Computed values

Task: estimate the sX-LDA result for LiAg3Cu2P2S8 (space group C2) (remark: doubtful: it includes the strain energy of another functional's geometry).
Answer: mixing energy relative to Ag2CuPS4 and Li2CuPS4 in the Aem2 structure -4.382 meV/atom